Computed values

Task: estimate the r²SCAN+rVV10 result for WSiP₃ in P3m1 (temperature: 300).
Answer: maximum over directions of the lattice thermal conductivity (LTC) at 300 K using r²SCAN with a dispersion correction 87.7 W/m-K, isotropic average of the lattice thermal conductivity tensor at 300 K without isotopic disorder (phonon Boltzmann equation, r2SCAN meta-GGA) 61.80 W/m-K, r2SCAN BTE 4ph share of heat-carrying phonon scattering at T = 300 K 5.0 %, Λ at κ_cum/κL = 0.5 (r2SCAN phonon BTE, 300 K) 164.4 nm, κ_lat along the a axis at 300 K from the phonon Boltzmann equation in r2SCAN 87.67 W/m-K and κL along b at 300 K (r2SCAN, phonon BTE) 87.67 W/m-K